## monoclinic niobium triselenide (P2$_{1}$/m)
r²SCAN+rVV10 results
interlayer distance in the bulk crystal: 9.28 Å
minimum interlayer atom–atom distance: 3.81 Å